With DFT (r2SCAN), we obtain for the (111) L12 Rh₃V surface (4.3 Å thick layer) a surface energy σ of 2.36 J/m².
With r2SCAN+D4, we obtain for the (0001) Pt₅Te₆ surface (#166) a surface energy σ of 0.30 J/m².
With DFT (r2SCAN), we obtain for the (110) cubic spinel In₅AgS₈ surface (#216) a surface energy σ of 0.52 J/m².
Calculations on the (101̄0) Ga₂InRhSc₄ surface (#166) (6.8 Å thick layer) with r2SCAN+SOC (remark: doubtful: it includes the strain energy of another functional's geometry) yield a surface energy σ of 1.32 J/m².
Calculations on the (010) CaBaGeS₄ surface (#11) (top layer a half-occupied layer of S, then BaCaGeS₂ and 2 S) with r2SCAN+rVV10 yield a surface energy σ of 0.44 J/m².
With DFT (r2SCAN), we obtain for the (001) surface of Ti3W13 (Amm2) a surface energy σ of 3.20 J/m².
With DFT (r2SCAN), we obtain for the (010) ZrCa₂O₄ surface (#55) a surface energy σ of 1.27 J/m².
Calculations on the (101̄4) ZrSc₃O surface (#160) with DFT (r2SCAN) yield a surface energy σ of 1.45 J/m².